1. rhombohedral In<sub>2</sub>Ga<sub>3</sub>P<sub>4</sub>Sb in #160: SOGGA G<sub>H</sub> 35.33 GPa, Hill-averaged Young's modulus 90.66 GPa, stiffness matrix element C11 120.0 GPa, stiffness matrix element C12 48.03 GPa, stiffness matrix element C13 38.24 GPa, stiffness matrix element C33 138.4 GPa